Calculated properties

We ran r²SCAN, of the electrons alone, at long wavelengths on Ga2TeS2 (I4_1md, #109) and found that its birefringence is 0.075 and its refraction index is 2.452.
When CaSiO3 (C2/c) is measured, the refractive index is 1.611 (pseudowollastonite, at 589 nm). When CaSiO3 (wollastonite, P-1) is measured, the size of the birefringence is 0.014 (at 589 nm, gamma minus alpha). We ran r²SCAN, of the electrons alone, at long wavelengths on two-layer pseudowollastonite (CaSiO3) and found that its birefringence is 0.040 and its refraction index is 1.648.
We ran HSE06+D3, of the electrons alone, at long wavelengths on Sb2OSeS (P-1) and found that its birefringence is 0.491 and its refraction index is 3.054.
We ran r²SCAN, of the electrons alone, at long wavelengths on MoCa3O6 (R-3, #148) and found that its birefringence is 0.050 and its refraction index is 1.999.
We ran r²SCANh, of the electrons alone, at long wavelengths on Sr4As2O (I4/mmm, #139) and found that its birefringence is 0.077 and its refraction index is 2.528.
We ran HSE06, of the electrons alone, at long wavelengths on Dy2CaS4 (I-42d, #122) and found that its birefringence is 0.003 and its refraction index is 2.562.
We ran HSE06, of the electrons alone, at long wavelengths on CsLuCdTe3 (Cmcm) and found that its birefringence is 0.411 and its refraction index is 2.383.
As measured, Al2MgO4 (Fd-3m) has a refractive index of 1.719 (spinel, at 589 nm, natural mineral). When normal spinel Al2MgO4 is calculated with r²SCAN, of the electrons alone, at long wavelengths, the birefringence is 0.000 and the refraction index is 1.704.
We ran HSE06+D3, of the electrons alone, at long wavelengths on SnPbTeSe (R3m, #160) and found that its birefringence is 0.096 and its refraction index is 5.360.
When GaScO3 (Pna2_1, #33) is calculated with r²SCAN, of the electrons alone, at long wavelengths, the birefringence is 0.057 and the refraction index is 2.007.